Calculated properties

formula	symmetry	theory	remark	result
Bi2O3	P2/c	r²SCAN+D4	-	magnetic moment per formula unit 0.00 μB
potassium trichloronickelate(II) (KNiCl3)	C2/m	M06-SX	another spin order may be lower	magnetic moment 2.0 μB per formula unit